Q: What does r²SCAN+U give for SrCaV(PO4)2 (P-1)?
A: The energy above hull is 29 meV/atom and the density is 3.70 g/cm³.

Q: What does r²SCAN+U give for La3CoAl2O9 (P-3m1)?
A: The energy above hull is 3 meV/atom and the density is 6.87 g/cm³.

Q: What does r²SCAN give for ScNb2Pd9 (I4/mmm)?
A: The formation energy is -0.56 eV per atom.

Q: What does r²SCAN give for BaSr4In2 (R-3m)?
A: The wavelength (dip in reflectance) is 440 nm and the reflectance (dip in reflectance) is 37 %.

Q: What does r²SCAN+rVV10 shifted to the HSE06 gap give for SrSnSe2 (P21/c)?
A: The refractive index at 589 nm (along b) is 3.52, the refractive index at 589 nm (at 17° from c) is 3.82 and the refractive index at 589 nm (at 13° from a) is 4.12.

Q: What does r²SCAN give for Sr3TeO6 (P21/c) (at 300 K)?
A: The lattice thermal conductivity (a) is 1.9 W/(m K), the lattice thermal conductivity (b) is 2.0 W/(m K) and the lattice thermal conductivity (c) is 2.1 W/(m K).

Task: estimate the r²SCAN result for TiNb5C6 (C2/m).
Answer: elastic constant (C46) 34.3 GPa

Task: estimate the r²SCAN+rVV10 result for GeO (Pmn21) (at 600 K).
Answer: median speed (heat carriers along the best direction) 2.6 km/s and median lifetime (heat carriers along the best direction) 3.9 ps

Q: What does r²SCAN give for K2B12H12 (Fm-3)?
A: The elastic constant (C11) is 22.4 GPa, the elastic constant (C12) is 8.6 GPa and the elastic constant (C44) is 5.3 GPa.

Q: What does HSE06 give for Na2UTi2S6 (C2/m)?
A: The calculated least direct gap is 1.19 eV.

Task: estimate the PBEsol result for Y3Au2In (P4/mmm) ((100) in-plane biaxial strain of +2%, no out-of-plane cell relaxation).
Answer: density of states within about 0.2 eV of the Fermi level 0.673 states/eV per atom, energy relative to the unstrained cell 9.996 meV/atom and mean in-plane stress, positive in tension 3.277 GPa

Q: What does r²SCAN give for Zr3V4Fe2 (P-1)?
A: The volume is 16.0 Å³ per atom.

Task: estimate the r²SCAN+U+rVV10 result for K2VBr4F2 (I4/mmm).
Answer: calculated least direct gap 1.43 eV

Q: What does r²SCAN give for a (10-10)-oriented surface of CaMgPt2Si2 (P-3m1) (terminated by PtSi over PtSi and, on the other side, terminated by CaMg over PtSi)?
A: The mean surface energy is 1.40 J/m² and the mean tensile surface stress averaged over directions is 0.6 N/m.

Task: estimate the r²SCAN result for SrRh6Ge4 (P-6m2).
Answer: mean Bader basin volume (Sr) 16.4 Å³, mean Bader basin volume (Rh) 16.9 Å³ and mean Bader basin volume (Ge) 13.7 Å³

Q: What does r²SCAN give for BaB2O4 (R3c)?
A: The distance to the next valence band is 0.00 eV.

Task: estimate the r²SCAN result for CaPd2SnSb (P4/nmm).
Answer: permittivity at 633 nm (ε1) -9.5 and permittivity at 633 nm (ε2) 9.1

Task: estimate the r²SCAN result for Hf2(PO4)2(SO4) (Cc).
Answer: bulk over shear modulus 2.21, longitudinal sound speed 5.50 km/s, transverse sound speed 2.92 km/s, mean sound speed 3.27 km/s, Debye temperature 393 K and minimum lattice thermal conductivity 1.0 W/(m K)

Task: estimate the r²SCAN result for RuPd2Pt2 (R-3m).
Answer: formation energy 0.02 eV per atom

Task: estimate the r²SCAN+rVV10 result for NH4SmHP3O10 (P-1).
Answer: bulk modulus 48 GPa

Task: estimate the r²SCAN+rVV10 result for Ba2Mg2P3 (C2/m) (at 600 K).
Answer: frequency below which heat is carried (50%) 42 cm-1 and frequency below which heat is carried (90%) 164 cm-1

Q: What does r²SCAN+rVV10 give for Cs4HfS4 (I-42m)?
A: The electrons per atom (filled shells, Cs 5p) is 6.0, the band centre from the valence band top (filled shells, Cs 5p) is -7.82 eV, the electrons per atom (filled shells, Hf 5d) is 2.8, the electrons per atom (filled shells, S 3p) is 5.0 and the band centre from the valence band top (filled shells, S 3p) is -0.93 eV.

Q: What does r²SCAN+U give for farringtonite-type MgCo2(PO4)2?
A: The isochoric specific heat at 298 K is 0.650 J/(g K).

Q: What does r²SCAN give for the (10-11) surface of V3Cr3Ga2 (R32) (ending in VCrGa over Cr and, on the other side, ending in V over VCrGa)?
A: The mean surface energy is 2.13 J/m² and the mean tensile surface stress averaged over directions is 1.3 N/m.